{"compound": "Sb2Se3", "space_group": "C2/m", "method": "PET-OMat-S+D3(BJ) (machine-learned potential)", "conventional cell volume (Z = 4) [Å³]": 534.8}
{"compound": "L12 YPd3", "space_group": "Pm-3m", "method": "BEEF-vdW", "unit-cell volume (Z = 1) [Å³]": 72.08}
{"compound": "rhombohedral In3As4Br9", "space_group": "R3m", "method": "r²SCAN+rVV10", "unit-cell volume (hexagonal axes) [Å³]": 3145, "number of atoms in the cell": 96}
{"compound": "rhombohedral ZrSn3S8", "space_group": "R-3m", "method": "PW91", "conventional cell volume (hexagonal axes) [Å³]": 890.0, "number of formula units Z": 3}